| crystal | space group | method | result |
|---|---|---|---|
| orthorhombic Pr3Co3Ga | Cmcm, No. 63 | DFT-r2SCAN | states at the Fermi level per eV per atom of its element (Pr 5d) 0.63; states at the Fermi level per eV per atom of its element (Co 3d) 0.55; states at the Fermi level per eV per atom of its element (Ga 4s) 0.039; states at the Fermi level per eV per atom of its element (Ga 4p) 0.52 |
| monoclinic Sc2MgHfP4 | P2/m, No. 10 | DFT-r2SCAN | states at the Fermi level per eV per atom of its element (Sc 3d) 0.13; states at the Fermi level per eV per atom of its element (Hf 5d) 0.18; states at the Fermi level per eV per atom of its element (P 3p) 0.11 |
| rhombohedral Mg4Pd3Cu | R-3m, No. 166 | DFT-r2SCAN | states at the Fermi level per eV per atom of its element (Pd 4d) 0.16; states at the Fermi level per eV per atom of its element (Cu 3d) 0.074 |
| tetragonal Ti3CoNi2 | P4/mmm, No. 123 | DFT-r2SCAN | states at the Fermi level per eV per atom of its element (Ti 3d) 1.02; states at the Fermi level per eV per atom of its element (Co 3d) 0.24; states at the Fermi level per eV per atom of its element (Ni 3d) 0.54 |
| MnNi9Sn2 | P4/mmm | DFT-r2SCAN | states at the Fermi level per eV per atom of its element (Mn 3d) 0.22; states at the Fermi level per eV per atom of its element (Ni 3d) 0.71; states at the Fermi level per eV per atom of its element (Sn 5s) 0.052; states at the Fermi level per eV per atom of its element (Sn 5p) 0.19 |
| tetragonal BaAu2GaGe | I-4m2, No. 119 | DFT-r2SCAN | states at the Fermi level per eV per atom of its element (Ba 5d) 0.53; states at the Fermi level per eV per atom of its element (Au 5d) 0.10; states at the Fermi level per eV per atom of its element (Ga 4s) 0.084; states at the Fermi level per eV per atom of its element (Ga 4p) 0.54; states at the Fermi level per eV per atom of its element (Ge 4s) 0.063; states at the Fermi level per eV per atom of its element (Ge 4p) 0.47 |
| tetragonal Cu3SnO4 | I-42m, No. 121 | r2SCAN+U | states at the Fermi level per eV per atom of its element (Cu 3d) 0.34; states at the Fermi level per eV per atom of its element (Sn 5s) 0.009; states at the Fermi level per eV per atom of its element (Sn 5p) 0.008; states at the Fermi level per eV per atom of its element (O 2p) 0.10 |
| rhombohedral BaCa2Pt7B2 | R-3m, No. 166 | DFT-r2SCAN | states at the Fermi level per eV per atom of its element (Ba 5d) 0.17; states at the Fermi level per eV per atom of its element (Ca 3d) 0.18; states at the Fermi level per eV per atom of its element (Pt 5d) 0.14; states at the Fermi level per eV per atom of its element (B 2p) 0.25 |
| hexagonal niobium diselenide (NbSe2) | P63/mmc, No. 194 | r2SCAN+rVV10 | states at the Fermi level per eV per atom of its element (Nb 4d) 1.07; states at the Fermi level per eV per atom of its element (Se 4p) 0.18 |
| Sr3Pt2Sn2 | Pbcm | DFT-r2SCAN | states at the Fermi level per eV per atom of its element (Sr 4d) 0.26; states at the Fermi level per eV per atom of its element (Pt 5d) 0.25; states at the Fermi level per eV per atom of its element (Sn 5s) 0.023; states at the Fermi level per eV per atom of its element (Sn 5p) 0.49 |
| monoclinic Ti4Mo2Ge3C3 | C2/c, No. 15 | DFT-r2SCAN | states at the Fermi level per eV per atom of its element (Ti 3d) 0.77; states at the Fermi level per eV per atom of its element (Mo 4d) 0.76; states at the Fermi level per eV per atom of its element (Ge 4s) 0.024; states at the Fermi level per eV per atom of its element (Ge 4p) 0.23; states at the Fermi level per eV per atom of its element (C 2p) 0.076 |
| orthorhombic Hf2TiN3 | Immm, No. 71 | DFT-r2SCAN | states at the Fermi level per eV per atom of its element (Hf 5d) 0.25; states at the Fermi level per eV per atom of its element (Ti 3d) 0.86; states at the Fermi level per eV per atom of its element (N 2p) 0.078 |
| tetragonal Mg2NiIr3Ge4 | P-4m2, No. 115 | DFT-r2SCAN | states at the Fermi level per eV per atom of its element (Ni 3d) 0.38; states at the Fermi level per eV per atom of its element (Ir 5d) 0.48; states at the Fermi level per eV per atom of its element (Ge 4s) 0.048; states at the Fermi level per eV per atom of its element (Ge 4p) 0.37 |
| NaFe4Sb12 skutterudite | - | DFT-r2SCAN | states at the Fermi level per eV per atom of its element (Fe 3d) 0.72; states at the Fermi level per eV per atom of its element (Sb 5s) 0.026; states at the Fermi level per eV per atom of its element (Sb 5p) 0.20 |
| PdCu5Au4 | P4/mmm | DFT-r2SCAN | states at the Fermi level per eV per atom of its element (Pd 4d) 0.21; states at the Fermi level per eV per atom of its element (Cu 3d) 0.10; states at the Fermi level per eV per atom of its element (Au 5d) 0.082 |
| tetragonal Co2Ga | I4/mmm, No. 139 | DFT-r2SCAN | states at the Fermi level per eV per atom of its element (Co 3d) 0.85; states at the Fermi level per eV per atom of its element (Ga 4s) 0.040; states at the Fermi level per eV per atom of its element (Ga 4p) 0.19 |